| crystal | symmetry | system | method | remark | result |
|---|---|---|---|---|---|
| Y₃ScS₆ | P2₁/m | - | HSE06+SOC | - | intrinsic Seebeck coefficient at 900 K with DOS scattering -220 μV/K |
| TaO₂F | Ima2 | W_Ta defect, site fraction 1/8 | r2SCAN | doubtful: it includes the strain energy of another functional's geometry | ΔE_sub 3.61 eV |